{"compound": "Ga2TeSe2", "space_group": "Cc", "method": "r2SCAN+rVV10", "elastic tensor component C46 [GPa]": -0.2}
{"compound": "Ti6PtSb", "space_group": "Pm-3", "method": "DFT (r2SCAN)", "elastic tensor component C11 [GPa]": 254, "elastic tensor component C12 [GPa]": 86.7, "elastic tensor component C44 [GPa]": 66.9}
{"compound": "RbMnO2", "space_group": "P-1", "method": "r2SCAN+U", "elastic tensor component C45 [GPa]": -2.8, "elastic tensor component C46 [GPa]": 0.9, "elastic tensor component C56 [GPa]": -1.3}
{"compound": "TiNb2O7 (titanium niobate)", "space_group": "P1", "method": "DFT (r2SCAN)", "elastic tensor component C45 [GPa]": 0.0, "elastic tensor component C46 [GPa]": 0.0, "elastic tensor component C56 [GPa]": -0.8}